Calculations on CsUAgS3 (Cmcm) with HSE06 yield a magnetic moment per formula unit of 2.00 μB.
With LDA (VWN), we obtain for CrFe2Al (F-43m) (remark: doubtful) a total spin moment per formula unit of 2.55 μB.
With r²SCAN, we obtain for Hf3Mn2Al6 (Pmmn) a magnetic moment of 0.00 μB/formula unit.
With r2SCAN+U, we obtain for Li4MnFe3(BO3)4 (P1) a magnetic moment of 0.00 μB per formula unit.
With r²SCAN, we obtain for NaAuHfO3 (C2/m) a magnetic moment per formula unit of 0.00 μB.
Calculations on Fe2Pt3Ni3 (P-4m2) with LDA (VWN) (remark: another spin order may be lower) yield a magnetic moment of 9.04 μB per formula unit.
Calculations on Os2TaIn (Fm-3m) with r²SCAN yield a total magnetic moment of 0.00 μB per formula unit.
With PBEsol, we obtain for CaCu5-type lanthanum pentanickel a net magnetic moment of 0.77 μB per formula unit.
Calculations on Cu2CoTiSe4 (I-42m) with vdW-DF-cx (remark: another spin order may be lower) yield a net magnetic moment of 3.01 μB/formula unit.
Calculations on FeCo5Ga4 (P4/mmm) with r²SCAN yield a total magnetic moment per formula unit of 5.04 μB.
Calculations on Co3Ni3Pt2 (Pmmm) with r²SCAN (remark: another spin order may be lower) yield a M_tot per f.u. of 8.88 Bohr magnetons.
Calculations on Hg2Zn2V2O9 (P-3c1) with r²SCAN yield a net magnetic moment of 0.00 μB/formula unit.
With r²SCAN, we obtain for spinel Fe2MnO4 (Fd-3m) (remark: not the ground state) a magnetic moment of 14.13 μB/formula unit.
With r²SCAN, we obtain for Os2Be2Si (I4/mmm) a total spin moment per formula unit of 0.00 μB.
Calculations on Rb16MgFe15F48 (Fmmm) with r2SCAN+U yield a net magnetic moment of 4.0 μB per formula unit.
Calculations on calcium hexafluoroplumbate (Fm-3m) with r²SCAN yield a total magnetic moment per formula unit of 0.00 μB.